## InW3 [Fm-3m, cubic]
PET-MAD-S 1.6 (machine-learned potential) results
remark: doubtful: the cell and its end members may not have kept one structure
ΔE_mix vs. Im-3m W and Im-3m In: 588.8 meV per atom